compound  theory  specific interfacial energy [J/m2]
scandium monosilicide contact on silicon (110), with interfacial Hf  r2SCAN  0.44
ZrVSi contact on silicon (110)  r2SCAN  0.82
dicobalt phosphide contact on β-Ga₂O₃ (-201)  r2SCAN  1.76
tantalum monoboride contact on germanium (111)  r2SCAN  1.66
CuSe2 on Si(001)  r2SCAN  0.01
hafnium trialuminide contact on gallium phosphide (100)  r2SCAN  0.82
PtSn on Si(110)  r2SCAN  0.57
gallium contact on SiGe (110)  r2SCAN  0.810